Calculated properties

At the r2SCAN+U level, Mn3Sr2O8 [C2/m] shows an average phonon frequency of the Sr atoms of 153 cm^-1, an average phonon frequency of the Mn atoms of 331 cm^-1 and an average phonon frequency of the O atoms of 452 cm^-1.
According to r²SCAN, Li2O [P42/mnm] has an average phonon frequency of the Li atoms of 454 cm^-1 and an average phonon frequency of the O atoms of 378 cm^-1.
According to r²SCAN, Ag2CaSe2 [P-3m1] has an average phonon frequency of the Ag atoms of 69 cm^-1, an average phonon frequency of the Ca atoms of 158 cm^-1 and an average phonon frequency of the Se atoms of 130 cm^-1.
According to r²SCAN, Ba7AgB6O18 [P-1] has an average phonon frequency of 426 cm^-1, an equivalent Debye temperature for the first phonon frequency moment of 818 K, a maximum phonon gap width Δω_max of 220 cm^-1, a zero-point vibrational energy of 79.3 meV atom⁻¹ and a constant-volume specific heat capacity at 298 K of 0.399 kJ/(kg K).